Computed values

FeNi [C2/m] | r2SCAN + SOC | orbital moments (spins along b, Ni): 0.045 μB
C₃₀H₂₄CuN₆O₁₀S₂ [P-1, #2] | r2SCAN + SOC | orbital moments (spins along [0.48 0.34 1], Cu): 0.020 μB | orbital moments (spins along [−0.81 1 −0.07], Cu): 0.022 μB
Cr2Pt9Au [P4/mmm] | r2SCAN + SOC | orbital moments (spins along c, Cr): 0.096 μB | orbital moments (spins along [110], Cr): 0.107 μB
VNi₂Pt [I4/mmm, #139] | r2SCAN + SOC | orbital moments (spins along [1 −1 0], V): -0.006 μB | orbital moments (spins along [1 −1 0], Pt): -0.013 μB | orbital moments (spins along c, Pt): 0.001 μB